Simulation summary

formula; space group; functional; unit cell volume [Å³]; number of formula units Z
CaPt3Al2; P6/mmm; LDA; 102.6; 1